Computed values

1. rhombohedral arsenic(0001)/cubic Sc3InN(100): r2SCAN+rVV10 work of separation 1.92 J m⁻², shortest distance across the interface 2.55 angstrom, Φ(As) − Φ(Sc3InN) 0.99 eV
2. Sn(100) on Sr2TiO4(001) (K2NiF4 structure): r2SCAN+rVV10 (remark: this method failed a lab check: a work of adhesion's change between two substrates) work of separation 0.750 J m⁻², adhesion work (no more than twice the surface energy of the metal) 0.746 J m⁻², wetting angle θ 75.2 °
3. rhombohedral boron(10-11)/cubic indium arsenide (111)A: r2SCAN+rVV10 work of separation 2.09 J m⁻², shortest distance across the interface 2.06 angstrom, interfacial dipole shift 1.06 eV
4. R-3m YOF(0001) on I4/mcm RbN3(100): r2SCAN+rVV10 work of separation 0.36 J m⁻², shortest distance across the interface 2.62 angstrom, interfacial dipole shift 0.55 eV
5. P-6m2 WC(10-10) on Fm-3m PaAs(100): r2SCAN+rVV10 work of separation 3.26 J m⁻², shortest distance across the interface 2.54 angstrom, Φ(WC) − Φ(PaAs) 2.14 eV
6. monoclinic strontium germanate (11-1)/tetragonal barium ditelluride (101): r2SCAN+rVV10 work of separation 1.03 J m⁻², shortest distance across the interface 2.59 angstrom, interfacial dipole shift -0.00441 eV
7. trigonal MgBe2N2(0001)/antifluorite lithium oxide (111): r2SCAN+rVV10 work of separation 0.36 J m⁻², shortest distance across the interface 2.51 angstrom, interfacial dipole shift 0.27 eV
8. hexagonal tungsten disulfide (0001)/orthorhombic lead(II) oxide (100): r2SCAN+rVV10 work of separation 0.344 J m⁻², shortest distance across the interface 3.57 angstrom, interfacial dipole shift 0.227 eV